DFT results

lithium niobate-type ZnGeO₃, electrons as charge carriers
functional: r²SCAN+SOC
(S²σ/τ)_max at T = 300 K: 2.1 ×10¹⁰ W/(m K² s)
(S²σ/τ)_max at T = 600 K: 5.7 ×10¹⁰ W/(m K² s)
(S²σ/τ)_max at T = 900 K: 10 ×10¹⁰ W/(m K² s)

Al₃Ba₃P₅ [R-3c], hole transport
functional: HSE06
(S²σ/τ)_max at T = 300 K: 7.1 ×10¹⁰ W/(m K² s)
(S²σ/τ)_max at T = 600 K: 8.5 ×10¹⁰ W/(m K² s)
(S²σ/τ)_max at T = 900 K: 8.9 ×10¹⁰ W/(m K² s)

LaSrI₄ [C2/c], hole transport
functional: r²SCAN+SOC
remark: The undoped crystal's own electrons and holes change the coefficient by 10 μV/K or more up to 10²⁰ per cm³ at 300 K, up to 10²⁰ at 600 K and up to 10²⁰ at 900 K, and the second set's often at heavier doping and lower temperature too. Those values hang on the overlap, and on giving electrons and holes the same relaxation time. r2SCAN can close a real gap
(S²σ/τ)_max at T = 600 K: 2.7 ×10¹⁰ W/(m K² s)
(S²σ/τ)_max at T = 900 K: 1.7 ×10¹⁰ W/(m K² s)

Al₂CTe [I-42d], electrons as charge carriers
functional: r²SCAN+SOC
remark: The undoped crystal's own electrons and holes change the coefficient by 10 μV/K or more up to 10¹⁸ per cm³ at 900 K, and the second set's often at heavier doping and lower temperature too. Those values hang on the gap, and on giving electrons and holes the same relaxation time. r2SCAN usually makes a gap too narrow. HSE06 gives these bands a gap of 1.26 eV
(S²σ/τ)_max at T = 300 K: 2.4 ×10¹⁰ W/(m K² s)
(S²σ/τ)_max at T = 600 K: 9.6 ×10¹⁰ W/(m K² s)
(S²σ/τ)_max at T = 900 K: 21 ×10¹⁰ W/(m K² s)

BeCdS₂ [P-4m2], electrons as charge carriers
functional: r²SCAN+SOC
(S²σ/τ)_max at T = 300 K: 2.0 ×10¹⁰ W/(m K² s)
(S²σ/τ)_max at T = 600 K: 5.6 ×10¹⁰ W/(m K² s)
(S²σ/τ)_max at T = 900 K: 10 ×10¹⁰ W/(m K² s)

ordered Sn₀.₅Ge₀.₅O₂ [I4₁md], hole transport
functional: HSE06+SOC
(S²σ/τ)_max at T = 300 K: 4.9 ×10¹⁰ W/(m K² s)
(S²σ/τ)_max at T = 600 K: 14 ×10¹⁰ W/(m K² s)
(S²σ/τ)_max at T = 900 K: 24 ×10¹⁰ W/(m K² s)

Na3POS3 [Cmc21], electrons
functional: HSE06+SOC
maximum power factor per unit relaxation time (PF/τ) for Seebeck magnitudes ≥ 100 μV/K at 300 K: 3.7 ×10¹⁰ W/(m K² s)
maximum power factor per unit relaxation time (PF/τ) for Seebeck magnitudes ≥ 100 μV/K at 600 K: 13 ×10¹⁰ W/(m K² s)

Cu₂CaO₂ [I4₁/amd], electrons as charge carriers
functional: r²SCAN+SOC
maximum power factor per unit relaxation time (PF/τ) for Seebeck magnitudes ≥ 100 μV/K at 300 K: 2.1 ×10¹⁰ W/(m K² s)
maximum power factor per unit relaxation time (PF/τ) for Seebeck magnitudes ≥ 100 μV/K at 600 K: 5.7 ×10¹⁰ W/(m K² s)

MgSc2HfS6 [R3], holes
functional: HSE06+SOC
maximum power factor per unit relaxation time (PF/τ) for Seebeck magnitudes ≥ 100 μV/K at 300 K: 5.5 ×10¹⁰ W/(m K² s)

ordered Cd₀.₅Zn₀.₅O [Pna2₁], electrons as charge carriers
functional: r²SCAN+SOC
remark: The undoped crystal's own electrons and holes change the coefficient by 10 μV/K or more up to 10¹⁸ per cm³ at 600 K and up to 10¹⁸ at 900 K, and the second set's often at heavier doping and lower temperature too. Those values hang on the gap, and on giving electrons and holes the same relaxation time. r2SCAN usually makes a gap too narrow. HSE06 gives these bands a gap of 1.59 eV
(S²σ/τ)_max at T = 300 K: 1.3 ×10¹⁰ W/(m K² s)
(S²σ/τ)_max at T = 600 K: 3.6 ×10¹⁰ W/(m K² s)
(S²σ/τ)_max at T = 900 K: 6.8 ×10¹⁰ W/(m K² s)

15R-ZnS [R3m], hole transport
functional: r²SCAN+SOC
(S²σ/τ)_max at T = 600 K: 26 ×10¹⁰ W/(m K² s)
(S²σ/τ)_max at T = 900 K: 47 ×10¹⁰ W/(m K² s)

Al₂GeO₄ [Ama2], hole transport
functional: r²SCAN+SOC
(S²σ/τ)_max at T = 300 K: 11 ×10¹⁰ W/(m K² s)
(S²σ/τ)_max at T = 600 K: 16 ×10¹⁰ W/(m K² s)
(S²σ/τ)_max at T = 900 K: 19 ×10¹⁰ W/(m K² s)

In₂TeS₄ [I4/m], hole transport
functional: r²SCAN+SOC
(S²σ/τ)_max at T = 300 K: 23 ×10¹⁰ W/(m K² s)
(S²σ/τ)_max at T = 600 K: 28 ×10¹⁰ W/(m K² s)
(S²σ/τ)_max at T = 900 K: 25 ×10¹⁰ W/(m K² s)

Pb₃La₅P [P6₃/mcm], hole transport
functional: r²SCAN+SOC
remark: The undoped crystal's own electrons and holes change the coefficient by 10 μV/K or more up to 10²⁰ per cm³ at 300 K, up to 10²¹ at 600 K and up to 10²¹ at 900 K, and the second set's often at heavier doping and lower temperature too. Those values, of which some even have their sign reversed, hang on the gap, and on giving electrons and holes the same relaxation time. r2SCAN can close a real gap. HSE06 gives these bands no gap
(S²σ/τ)_max at T = 300 K: 5.7 ×10¹⁰ W/(m K² s)
(S²σ/τ)_max at T = 600 K: 3.9 ×10¹⁰ W/(m K² s)
(S²σ/τ)_max at T = 900 K: 1.4 ×10¹⁰ W/(m K² s)

HgCu₂SiSe₂S₂ [C2], hole transport
functional: r²SCAN+SOC
remark: The undoped crystal's own electrons and holes change the coefficient by 10 μV/K or more up to 10¹⁸ per cm³ at 600 K and up to 10¹⁹ at 900 K, and the second set's often at heavier doping and lower temperature too. Those values, of which some even have their sign reversed, hang on the gap, and on giving electrons and holes the same relaxation time. r2SCAN usually makes a gap too narrow. HSE06 gives these bands a gap of 1.19 eV
maximum power factor per unit relaxation time (PF/τ) for Seebeck magnitudes ≥ 100 μV/K at 300 K: 20 ×10¹⁰ W/(m K² s)

In₂CdGeN₄ [I-42m], electrons as charge carriers
functional: r²SCAN+SOC
remark: The undoped crystal's own electrons and holes change the coefficient by 10 μV/K or more up to 10¹⁸ per cm³ at 600 K and up to 10¹⁸ at 900 K, and the second set's often at heavier doping and lower temperature too. Those values hang on the gap, and on giving electrons and holes the same relaxation time. r2SCAN usually makes a gap too narrow. HSE06 gives these bands a gap of 1.16 eV
(S²σ/τ)_max at T = 300 K: 0.99 ×10¹⁰ W/(m K² s)
(S²σ/τ)_max at T = 600 K: 2.8 ×10¹⁰ W/(m K² s)
(S²σ/τ)_max at T = 900 K: 5.2 ×10¹⁰ W/(m K² s)

Zr₂MgO₅ [Cmcm], hole transport
functional: HSE06+SOC
(S²σ/τ)_max at T = 300 K: 18 ×10¹⁰ W/(m K² s)
(S²σ/τ)_max at T = 600 K: 38 ×10¹⁰ W/(m K² s)
(S²σ/τ)_max at T = 900 K: 45 ×10¹⁰ W/(m K² s)

BeSiAsP [Cc], electrons as charge carriers
functional: r²SCAN+SOC
(S²σ/τ)_max at T = 300 K: 12 ×10¹⁰ W/(m K² s)
(S²σ/τ)_max at T = 600 K: 31 ×10¹⁰ W/(m K² s)
(S²σ/τ)_max at T = 900 K: 58 ×10¹⁰ W/(m K² s)

antifluorite SnMg₂, electrons as charge carriers
functional: r²SCAN+SOC
remark: The undoped crystal's own electrons and holes change the coefficient by 10 μV/K or more up to 10¹⁹ per cm³ at 300 K, up to 10²⁰ at 600 K and up to 10²⁰ at 900 K, and the second set's often at heavier doping and lower temperature too. Those values hang on the gap, and on giving electrons and holes the same relaxation time. r2SCAN usually makes a gap too narrow. HSE06 gives these bands a gap of 0.03 eV
(S²σ/τ)_max at T = 300 K: 18 ×10¹⁰ W/(m K² s)
(S²σ/τ)_max at T = 600 K: 63 ×10¹⁰ W/(m K² s)
(S²σ/τ)_max at T = 900 K: 120 ×10¹⁰ W/(m K² s)

Ba4BiSbO [I4mm], electrons
functional: r²SCAN+SOC
remark: The undoped crystal's own electrons and holes change the coefficient by 10 μV/K or more up to 10¹⁸ per cm³ at 900 K, and the second set's often at heavier doping and lower temperature too. Those values hang on the gap, and on giving electrons and holes the same relaxation time. r2SCAN usually makes a gap too narrow. HSE06 gives these bands a gap of 0.70 eV
maximum power factor per unit relaxation time (PF/τ) for Seebeck magnitudes ≥ 100 μV/K at 300 K: 2.4 ×10¹⁰ W/(m K² s)
maximum power factor per unit relaxation time (PF/τ) for Seebeck magnitudes ≥ 100 μV/K at 600 K: 6.5 ×10¹⁰ W/(m K² s)

Al₂SiSe [I-42d], hole transport
functional: r²SCAN+SOC
(S²σ/τ)_max at T = 300 K: 30 ×10¹⁰ W/(m K² s)
(S²σ/τ)_max at T = 600 K: 65 ×10¹⁰ W/(m K² s)
(S²σ/τ)_max at T = 900 K: 88 ×10¹⁰ W/(m K² s)

RhP3 [Im-3], electrons
functional: r²SCAN+SOC
remark: The undoped crystal's own electrons and holes change the coefficient by 10 μV/K or more up to 10²¹ per cm³ at 300 K, up to 10²¹ at 600 K and up to 10²¹ at 900 K, and the second set's often at heavier doping and lower temperature too. Those values hang on the overlap, and on giving electrons and holes the same relaxation time. r2SCAN can close a real gap. HSE06 gives these bands no gap
(S²σ/τ)_max at T = 300 K: 6.0 ×10¹⁰ W/(m K² s)
(S²σ/τ)_max at T = 600 K: 22 ×10¹⁰ W/(m K² s)
(S²σ/τ)_max at T = 900 K: 34 ×10¹⁰ W/(m K² s)

Cd2ZnSe2S [Cmc21], electrons
functional: r²SCAN+SOC
(S²σ/τ)_max at T = 300 K: 1.4 ×10¹⁰ W/(m K² s)
(S²σ/τ)_max at T = 600 K: 3.9 ×10¹⁰ W/(m K² s)
(S²σ/τ)_max at T = 900 K: 7.1 ×10¹⁰ W/(m K² s)

InTeSe3 [P21/m], holes
functional: HSE06+SOC
(S²σ/τ)_max at T = 300 K: 1.8 ×10¹⁰ W/(m K² s)
(S²σ/τ)_max at T = 600 K: 5.3 ×10¹⁰ W/(m K² s)
(S²σ/τ)_max at T = 900 K: 7.0 ×10¹⁰ W/(m K² s)

HfTiS6 [Pm], holes
functional: r²SCAN+SOC
remark: The undoped crystal's own electrons and holes change the coefficient by 10 μV/K or more up to 10¹⁹ per cm³ at 900 K, and the second set's often at heavier doping and lower temperature too. Those values hang on the gap, and on giving electrons and holes the same relaxation time. r2SCAN usually makes a gap too narrow. HSE06 gives these bands a gap of 1.46 eV
(S²σ/τ)_max at T = 300 K: 11 ×10¹⁰ W/(m K² s)
(S²σ/τ)_max at T = 600 K: 31 ×10¹⁰ W/(m K² s)
(S²σ/τ)_max at T = 900 K: 51 ×10¹⁰ W/(m K² s)

PdPbF₄ [I4/mcm], electrons as charge carriers
functional: HSE06+SOC
maximum power factor per unit relaxation time (PF/τ) for Seebeck magnitudes ≥ 100 μV/K at 300 K: 4.3 ×10¹⁰ W/(m K² s)
maximum power factor per unit relaxation time (PF/τ) for Seebeck magnitudes ≥ 100 μV/K at 600 K: 15 ×10¹⁰ W/(m K² s)

AuSnAs [C2], electrons
functional: HSE06+SOC
maximum power factor per unit relaxation time (PF/τ) for Seebeck magnitudes ≥ 100 μV/K at 300 K: 21 ×10¹⁰ W/(m K² s)

orthorhombic perovskite ScYO₃, hole transport
functional: r²SCAN+SOC
maximum power factor per unit relaxation time (PF/τ) for Seebeck magnitudes ≥ 100 μV/K at 300 K: 7.6 ×10¹⁰ W/(m K² s)

Ba₃Si₆O₉N₄ [P3], hole transport
functional: HSE06+SOC
remark: The holes are so heavy that they may hop rather than move in bands, which the calculation assumes
(S²σ/τ)_max at T = 300 K: 10 ×10¹⁰ W/(m K² s)
(S²σ/τ)_max at T = 600 K: 11 ×10¹⁰ W/(m K² s)
(S²σ/τ)_max at T = 900 K: 10 ×10¹⁰ W/(m K² s)

Pd₃NiS₄ [P4₂/m], electrons as charge carriers
functional: r²SCAN+SOC
remark: The undoped crystal's own electrons and holes change the coefficient by 10 μV/K or more up to 10¹⁸ per cm³ at 300 K, up to 10¹⁹ at 600 K and up to 10²⁰ at 900 K, and the second set's often at heavier doping and lower temperature too. Those values hang on the gap, and on giving electrons and holes the same relaxation time. r2SCAN usually makes a gap too narrow. HSE06 gives these bands a gap of 1.06 eV
(S²σ/τ)_max at T = 300 K: 6.2 ×10¹⁰ W/(m K² s)
(S²σ/τ)_max at T = 600 K: 19 ×10¹⁰ W/(m K² s)
(S²σ/τ)_max at T = 900 K: 33 ×10¹⁰ W/(m K² s)

delafossite AgScO2 [R-3m], electrons
functional: r²SCAN+SOC
maximum power factor per unit relaxation time (PF/τ) for Seebeck magnitudes ≥ 100 μV/K at 600 K: 13 ×10¹⁰ W/(m K² s)

Cd₂OSe [I-42d], hole transport
functional: r²SCAN+SOC
remark: The undoped crystal's own electrons and holes change the coefficient by 10 μV/K or more up to 10¹⁸ per cm³ at 300 K, up to 10¹⁹ at 600 K and up to 10²⁰ at 900 K, and the second set's often at heavier doping and lower temperature too. Those values, of which some even have their sign reversed, hang on the gap, and on giving electrons and holes the same relaxation time. r2SCAN usually makes a gap too narrow. HSE06 gives these bands a gap of 0.81 eV
(S²σ/τ)_max at T = 300 K: 7.1 ×10¹⁰ W/(m K² s)
(S²σ/τ)_max at T = 600 K: 20 ×10¹⁰ W/(m K² s)
(S²σ/τ)_max at T = 900 K: 32 ×10¹⁰ W/(m K² s)